DFT results

Formula, Space group, Case, Functional, Result
Au2InSn, P4/mmm, at the lattice parameters of Au2AgSn, DFT (PBEsol), electronic DOS in a window of about ±0.2 eV centered on the Fermi energy 0.399 states/eV per atom
Ti2Mo2Ru, I4/mmm, -, DFT (r2SCAN), "electronic DOS in a window of about ±0.2 eV centered on the Fermi energy 0.474 states/eV per atom; intraband plasma frequency ωp (isotropic average) 5.288 eV; ħω_p,ab 6.010 eV; orientation-averaged ρλ product 10.94 10⁻¹⁶ Ω m²; bulk resistivity × MFP, basal plane 8.502 10⁻¹⁶ Ω m²"